{"compound": "rhombohedral Mn6STe5", "space_group": "#146", "method": "HISS", "total spin moment [μB/formula unit]": 0.00}
{"compound": "orthorhombic FeMnO4", "space_group": "#65", "method": "r²SCAN+U", "magnetic moment [μB/formula unit]": 0.00}
{"compound": "LuCo3Cr4O12", "space_group": "Im-3", "method": "r²SCAN", "total spin moment per formula unit [μB]": 0.00}
{"compound": "Mn5Si3O12", "space_group": "Ia-3d", "method": "revPBE+D3", "remark": "D3 may have made this false; in its own antiferromagnetic order", "magnetic moment [μB/formula unit]": 0.00}
{"compound": "cubic NdO6SrTaZn", "space_group": "#216", "method": "LAK", "remark": "not the ground state", "total magnetic moment per formula unit [μB]": 3.17}
{"compound": "monoclinic Ba2LaO6Ru", "space_group": "#12", "method": "GGA-PBE", "net magnetic moment [μB per formula unit]": 0.00}
{"compound": "orthorhombic BBr4K", "space_group": "#40", "method": "GGA-PBE", "magnetic moment [μB per formula unit]": 0.00}
{"compound": "tetragonal Ge2Ir2RuTi2", "space_group": "#122", "method": "r²SCAN", "net moment [μB/formula unit]": 0.00}